* Cs3ThU3Se8 (space group R-3m): r²SCAN+rVV10 distance to the convex hull 16 meV/atom, energy of cohesion 4.92 eV atom⁻¹, density of states at the Fermi energy 0.04 per eV per atom, γ_bare 1.5 mJ/(mol K²), density 6.09 g/cm^3, energy of formation including the spin-orbit interaction -1.680 eV atom⁻¹
* ZrNi3Si2 (space group P6/mmm): r2SCAN distance to the convex hull 76 meV/atom, energy of cohesion 5.52 eV atom⁻¹, density of states at the Fermi energy 0.34 per eV per atom, γ_bare 4.86 mJ/(mol K²), density 6.94 g/cm^3